Calculated properties

MnNiRh2 (I-4m2); r2SCAN; average net Bader charge per Mn atom 0.84 e; average net Bader charge per Ni atom -0.02 e; average net Bader charge per Rh atom -0.41 e
MoPd12Au3 (P4/mmm); r2SCAN; average net Bader charge per Mo atom 1.11 e; average net Bader charge per Pd atom -0.05 e; average net Bader charge per Au atom -0.18 e
Zr5Zn4In (P4/mmm); r2SCAN; average net Bader charge per Zr atom 1.04 e; average net Bader charge per Zn atom -1.07 e; average net Bader charge per In atom -0.92 e
Ca2Au (Pnma); r2SCAN; average net Bader charge per Ca atom 1.28 e; average net Bader charge per Au atom -2.56 e
Ba4N2ClF (R-3m); r2SCAN+rVV10; average net Bader charge per Ba atom 1.36 e; average net Bader charge per N atom -1.86 e; average net Bader charge per Cl atom -0.85 e; average net Bader charge per F atom -0.90 e
RbPbCuCl5 (C2/c); r2SCAN+U+rVV10; average net Bader charge per Rb atom 0.88 e; average net Bader charge per Pb atom 1.35 e; average net Bader charge per Cu atom 1.00 e; average net Bader charge per Cl atom -0.65 e
Er4RhIn (F-43m); r2SCAN; average net Bader charge per Er atom 1.02 e; average net Bader charge per Rh atom -2.51 e; average net Bader charge per In atom -1.55 e
NdZn2 (Imma); r2SCAN; average net Bader charge per Nd atom 1.35 e; average net Bader charge per Zn atom -0.68 e
La2YInN (P4/mmm); r2SCAN+rVV10; average net Bader charge per La atom 1.26 e; average net Bader charge per Y atom 1.46 e; average net Bader charge per In atom -2.03 e; average net Bader charge per N atom -1.94 e
CrCoAl12 (Amm2); r2SCAN; average net Bader charge per Co atom -4.47 e; average net Bader charge per Al atom 0.63 e
LaCo2P2 (P4/nmm); r2SCAN; average net Bader charge per La atom 1.53 e; average net Bader charge per Co atom 0.00 e; average net Bader charge per P atom -0.77 e
KTlCrO4 (Cmcm); r2SCAN; average net Bader charge per K atom 0.89 e; average net Bader charge per Tl atom 0.87 e; average net Bader charge per Cr atom 2.15 e; average net Bader charge per O atom -0.98 e
C9H7BrN2O4 (P21); r2SCAN+rVV10; average net Bader charge per C atom 0.30 e; average net Bader charge per H atom 0.24 e; average net Bader charge per O atom -0.84 e; average net Bader charge per N atom -0.45 e; average net Bader charge per Br atom -0.08 e
LiCuP3O9 (P212121); r2SCAN+U; average net Bader charge per Li atom 0.92 e; average net Bader charge per Cu atom 1.37 e; average net Bader charge per P atom 3.88 e; average net Bader charge per O atom -1.55 e
Ba3Au4 (Cmcm); r2SCAN; average net Bader charge per Ba atom 1.26 e; average net Bader charge per Au atom -0.95 e
C15H5NO9Ru3S (P-1); r2SCAN+rVV10; average net Bader charge per N atom -1.17 e; average net Bader charge per H atom 0.05 e; average net Bader charge per Ru atom 0.89 e; average net Bader charge per C atom 0.63 e; average net Bader charge per O atom -1.18 e; average net Bader charge per S atom -0.59 e
PbCdIn2I6 (R3); r2SCAN+rVV10; average net Bader charge per Pb atom 1.01 e; average net Bader charge per Cd atom 0.91 e; average net Bader charge per In atom 0.66 e; average net Bader charge per I atom -0.54 e
CsLaIn2Cl6 (R3); r2SCAN+rVV10; average net Bader charge per Cs atom 0.87 e; average net Bader charge per La atom 2.11 e; average net Bader charge per In atom 0.79 e; average net Bader charge per Cl atom -0.76 e
La3NiPt (C2/m); r2SCAN; average net Bader charge per La atom 1.01 e; average net Bader charge per Ni atom -1.20 e; average net Bader charge per Pt atom -1.84 e
Sc4Ti2Ge3C3 (C2/c); r2SCAN; average net Bader charge per Sc atom 1.65 e; average net Bader charge per Ti atom 1.59 e; average net Bader charge per Ge atom -1.14 e; average net Bader charge per C atom -2.12 e
Pb2SiS4 (P21/c); r2SCAN; average net Bader charge per Pb atom 1.13 e; average net Bader charge per Si atom 2.70 e; average net Bader charge per S atom -1.24 e
AgZnGa6 (C2/m); r2SCAN; average net Bader charge per Ag atom -0.38 e; average net Bader charge per Zn atom -0.14 e; average net Bader charge per Ga atom 0.09 e
La2YPd2AgIn3 (Amm2); r2SCAN; average net Bader charge per La atom 1.43 e; average net Bader charge per Y atom 1.67 e; average net Bader charge per Pd atom -1.37 e; average net Bader charge per Ag atom -0.83 e; average net Bader charge per In atom -0.32 e
Ca2Au6Si (Fm-3m); r2SCAN; average net Bader charge per Ca atom 1.49 e; average net Bader charge per Au atom -0.72 e; average net Bader charge per Si atom 1.36 e
Mg2Pt3Si2 (R3m); r2SCAN; average net Bader charge per Mg atom 1.64 e; average net Bader charge per Pt atom -1.45 e; average net Bader charge per Si atom 0.54 e
MgZrPt (Pnma); r2SCAN; average net Bader charge per Mg atom 1.50 e; average net Bader charge per Zr atom 1.54 e; average net Bader charge per Pt atom -3.04 e
Nb2Rh3Pt (Cmmm); r2SCAN; average net Bader charge per Nb atom 1.36 e; average net Bader charge per Rh atom -0.63 e; average net Bader charge per Pt atom -0.84 e
C26H34O8 (P1); r2SCAN+rVV10; average net Bader charge per C atom 0.29 e; average net Bader charge per H atom 0.06 e; average net Bader charge per O atom -1.18 e
Fe3IrPt4 (Pmma); r2SCAN; average net Bader charge per Fe atom 0.82 e; average net Bader charge per Ir atom -0.19 e; average net Bader charge per Pt atom -0.57 e
Ag4SBr2 (P21/m); r2SCAN+rVV10; average net Bader charge per Ag atom 0.40 e; average net Bader charge per S atom -0.69 e; average net Bader charge per Br atom -0.46 e
BiSc2O2 (I4/mmm); r2SCAN; average net Bader charge per Bi atom -1.15 e; average net Bader charge per Sc atom 1.95 e; average net Bader charge per O atom -1.37 e
KAg2MoCl8 (P-1); r2SCAN+U+rVV10; average net Bader charge per K atom 0.89 e; average net Bader charge per Ag atom 0.72 e; average net Bader charge per Mo atom 2.00 e; average net Bader charge per Cl atom -0.54 e